DFT results

Task: estimate the DFT-HSE06 result for ScInTe3 (space group R3m, no. 160).
Answer: calculated minimum vertical gap between the valence and conduction bands 1.41 eV